filled skutterudite Os4CeSb12
functional: DFT (r2SCAN)
energy above the hull (EAH): 0.0 meV atom⁻¹
cohesive energy of the solid: 4.18 eV per atom
ρ_calc: 9.58 g/cm^3
spin-orbit-corrected formation energy per atom: -0.228 eV per atom

RuLa2Ge2 (C2/m, No. 12)
functional: DFT (r2SCAN)
maximum ρλ over the transport axes: 39.4 ×10⁻¹⁶ Ω m²
spin polarisation of the current: 34 %

C14H12N2S4 (P-1, No. 2), under 4 GPa pressure
functional: rVV10
remark: doubtful
lattice constant a: 4.151 Å
lattice constant c: 8.952 Å

I4/mmm NbGa3(001) grown on F-43m ZnS(100)
functional: r2SCAN+rVV10
remark: this method failed a lab check: work of separation
work per unit area to separate the interface into two free surfaces: 1.68 J/m^2

P-6m2 NbN(10-11) grown on R-3 Pd20Te7(01-12)
functional: r2SCAN+rVV10
work per unit area to separate the interface into two free surfaces: 3.33 J/m^2
minimum atom–atom distance between film and substrate: 2.18 Å
interfacial contact potential: -1.17 eV

HgBeGe2As4 (I-4, No. 82)
functional: DFT (r2SCAN)
ρ_calc: 6.05 g/cm^3
energy above the lowest-energy combination of other phases: 59 meV atom⁻¹
cohesive energy of the solid: 3.02 eV per atom

SnPd9Mg2 (P4/mmm, No. 123), 119Sn Mössbauer spectrum
functional: DFT (r2SCAN)
Sn isomer shift relative to CaSnO3 or SnO2: 1.68 mm/s
quadrupolar splitting for Sn: 0.09 mm/s
electric field gradient (EFG) Vzz at tin nuclei: -1.13 ×10²¹ V/m²
η of the EFG at Sn: 0.00

Al9Ru5Y2 (I4/mmm, No. 139)
functional: DFT (r2SCAN)
heat of formation: -0.73 eV per atom